[r2SCAN] Ba2Cu3P4 in Ibam: imaginary dielectric function ε_2 (interband only) at 0.5 eV = 8.6, imaginary dielectric function ε_2 (interband only) at 0.75 eV = 4.5, imaginary dielectric function ε_2 (interband only) at 1 eV = 3.8, imaginary dielectric function ε_2 (interband only) at 1.25 eV = 4.2, imaginary dielectric function ε_2 (interband only) at 1.5 eV = 5.9, imaginary dielectric function ε_2 (interband only) at 2 eV = 9.9
[r2SCAN] NbSe2Sn in P63/mmc: imaginary dielectric function ε_2 (interband only) at 3 eV = 12, imaginary dielectric function ε_2 (interband only) at 5 eV = 11
[r2SCAN] Al9LaPd2 in I41/amd: imaginary dielectric function ε_2 (interband only) at 0.5 eV = 147, imaginary dielectric function ε_2 (interband only) at 0.75 eV = 87, imaginary dielectric function ε_2 (interband only) at 1 eV = 64, imaginary dielectric function ε_2 (interband only) at 1.25 eV = 45, imaginary dielectric function ε_2 (interband only) at 1.5 eV = 35, imaginary dielectric function ε_2 (interband only) at 2 eV = 24
[r2SCAN] AgAl2 in P4/nmm: imaginary dielectric function ε_2 (interband only) at 3 eV = 7.2, imaginary dielectric function ε_2 (interband only) at 5 eV = 1.8
[r2SCAN] HfMg3Sc4 in P4/mmm: imaginary dielectric function ε_2 (interband only) at 0.5 eV = 60, imaginary dielectric function ε_2 (interband only) at 0.75 eV = 46, imaginary dielectric function ε_2 (interband only) at 1 eV = 38, imaginary dielectric function ε_2 (interband only) at 1.25 eV = 26, imaginary dielectric function ε_2 (interband only) at 1.5 eV = 21, imaginary dielectric function ε_2 (interband only) at 2 eV = 14
[r2SCAN] AgGa4Mg in F-43m: imaginary dielectric function ε_2 (interband only) at 3 eV = 8.8, imaginary dielectric function ε_2 (interband only) at 5 eV = 2.5
[r2SCAN] AuCCa2Ir in P4/mmm: imaginary dielectric function ε_2 (interband only) at 0.5 eV = 7.9, imaginary dielectric function ε_2 (interband only) at 0.75 eV = 7.6, imaginary dielectric function ε_2 (interband only) at 1 eV = 16, imaginary dielectric function ε_2 (interband only) at 1.25 eV = 19, imaginary dielectric function ε_2 (interband only) at 1.5 eV = 17, imaginary dielectric function ε_2 (interband only) at 2 eV = 9.1
[r2SCAN] O5Sc6 in C2/m: imaginary dielectric function ε_2 (interband only) at 3 eV = 3.5, imaginary dielectric function ε_2 (interband only) at 5 eV = 2.6
[r2SCAN+U] NbO9Sr3Ti2 in P-3m1: imaginary dielectric function ε_2 (interband only) at 0.5 eV = 0.47, imaginary dielectric function ε_2 (interband only) at 0.75 eV = 0.13, imaginary dielectric function ε_2 (interband only) at 1 eV = 0.05, imaginary dielectric function ε_2 (interband only) at 1.25 eV = 0.03, imaginary dielectric function ε_2 (interband only) at 1.5 eV = 0.02, imaginary dielectric function ε_2 (interband only) at 2 eV = 0.02
[r2SCAN] Au3Ba3Pt2 in Cmcm: imaginary dielectric function ε_2 (interband only) at 3 eV = 10, imaginary dielectric function ε_2 (interband only) at 5 eV = 4.5
[r2SCAN] Nb3IrN in Cmcm: imaginary dielectric function ε_2 (interband only) at 0.5 eV = 101, imaginary dielectric function ε_2 (interband only) at 0.75 eV = 61, imaginary dielectric function ε_2 (interband only) at 1 eV = 44, imaginary dielectric function ε_2 (interband only) at 1.25 eV = 40, imaginary dielectric function ε_2 (interband only) at 1.5 eV = 35, imaginary dielectric function ε_2 (interband only) at 2 eV = 27
[r2SCAN] IrLa4Sn2 in C2/m: imaginary dielectric function ε_2 (interband only) at 0.5 eV = 33, imaginary dielectric function ε_2 (interband only) at 0.75 eV = 24, imaginary dielectric function ε_2 (interband only) at 1 eV = 24, imaginary dielectric function ε_2 (interband only) at 1.25 eV = 21, imaginary dielectric function ε_2 (interband only) at 1.5 eV = 23, imaginary dielectric function ε_2 (interband only) at 2 eV = 18
[r2SCAN] BaZnPb in P63/mmc: imaginary dielectric function ε_2 (interband only) at 3 eV = 12, imaginary dielectric function ε_2 (interband only) at 5 eV = 7.1
[r2SCAN+rVV10] Ag4SbSe4 in C2/m: imaginary dielectric function ε_2 (interband only) at 3 eV = 15, imaginary dielectric function ε_2 (interband only) at 5 eV = 5.9
[r2SCAN] Rh5Sb3Sr in Cmcm: imaginary dielectric function ε_2 (interband only) at 3 eV = 9.9, imaginary dielectric function ε_2 (interband only) at 5 eV = 6.0
[r2SCAN] HfZrPd in P4/mmm: imaginary dielectric function ε_2 (interband only) at 3 eV = 17, imaginary dielectric function ε_2 (interband only) at 5 eV = 11